DFT results

compound	symmetry	case	functional	volume [Å³ per atom]
Al5 Pt3 Ti1	Imm2	+3% uniaxial strain parallel to [100]	GGA-PBEsol	17.5